Formula & Symmetry & Theory & States at the Fermi level [per eV per atom] \\
\hline
Sr5LaTe6 & C2/m & r²SCAN+rVV10 & 0.25 \\
Sr2Zn7Si & P-4m2 & r2SCAN meta-GGA & 0.43 \\
Mn$_2$Pd$_6$Au & Fmmm & r2SCAN meta-GGA & 0.51 \\
ordered Hf$_{0.5}$Ti$_{1.5}$N & Amm2 & r2SCAN meta-GGA & 0.45 \\
CoRh$_2$Ir & Pmmm & r2SCAN meta-GGA & 1.15 \\
Mg$_6$PdSb$_2$ & P-62m & r2SCAN meta-GGA & 0.44 \\
Ta$_3$W$_3$B$_4$ & Amm2 & r2SCAN meta-GGA & 0.31 \\
TiTaC$_2$ & P4/mmm & r2SCAN meta-GGA & 0.29 \\